DFT results

| Compound | Symmetry | System | Theory | Remark | Effective mass of electrons [mₑ] |
|---|---|---|---|---|---|
| SrTi(AsO<sub>4</sub>)<sub>2</sub> | P-3, #147 | - | r2SCAN | - | 3.10 |
| LaAg(SeO<sub>4</sub>)<sub>2</sub> | P-3m1, #164 | - | r2SCAN | - | 0.56 |
| GaGeIO<sub>6</sub> | P312, #149 | - | LDA | doubtful | 0.86 |
| C<sub>3</sub>H<sub>7</sub>KN<sub>8</sub>O<sub>4</sub> | P-1, #2 | - | r2SCAN+rVV10 | - | 24.00 |
| Ba<sub>3</sub>Y<sub>2</sub>MoO<sub>9</sub> | P-3m1, #164 | - | r2SCAN | - | 1.40 |
| C9H6F3NOS | P21 | - | r2SCAN+rVV10 | - | 4.70 |
| Rb<sub>2</sub>PO<sub>3</sub> | C2/m, #12 | - | r2SCAN | - | 0.87 |
| Sr2NiN2 | I4/mmm | - | r2SCAN | - | 5.20 |
| BiScO<sub>4</sub> | P2/c, #13 | - | HSE06 with spin-orbit coupling where it matters, over all directions | - | 0.44 |
| PbHfO<sub>3</sub> (lead hafnate) | Amm2, #38 | - | WC | - | 0.32 |
| CdHgZn<sub>2</sub>Te<sub>4</sub> | I-4, #82 | - | HSE06 | - | 0.09 |
| Li<sub>2</sub>Ba<sub>2</sub>AsBi | P-6m2, #187 | - | WC | doubtful | 0.14 |
| HfVI<sub>6</sub> | P-31m, #162 | - | r2SCAN+U+rVV10 | - | 2.70 |
| K<sub>2</sub>ReBr<sub>4</sub>F<sub>2</sub> | C2/m, #12 | - | r2SCAN+rVV10 | - | 10.00 |
| CsKSn2Sb2 | P3m1 | - | r2SCAN+rVV10 | - | 0.14 |
| N<sub>2</sub>O (nitrous oxide) | Pnma, #62 | - | HSE06+D3 | - | 1.62 |
| Ga7AlS8 | P3m1 | - | PBEsol+D3(BJ) | - | 0.66 |
| C<sub>9</sub>H<sub>5</sub>F<sub>3</sub>MoO<sub>3</sub> | P1, #1 | at 2 GPa | r2SCAN+D3(BJ) | doubtful | 8.86 |
| KHo(SO<sub>4</sub>)<sub>2</sub>·H<sub>2</sub>O | P2<sub>1</sub>/c, #14 | - | r2SCAN | - | 0.58 |
| Na<sub>4</sub>LiReO<sub>6</sub> | C2/m, #12 | - | r2SCAN | - | 2.20 |
| Na<sub>2</sub>VAs<sub>2</sub> | Ibam, #72 | - | r2SCAN | - | 0.37 |
| PHS2 | Pna21 | - | r2SCAN+rVV10 | - | 1.60 |
| C<sub>26</sub>H<sub>36</sub>N<sub>4</sub>O<sub>8</sub>Zn | P-1, #2 | - | r2SCAN+rVV10 | - | 19.00 |
| RbAg<sub>2</sub>FeV<sub>2</sub>O<sub>8</sub> | P-3, #147 | - | r2SCAN+U | - | 5.30 |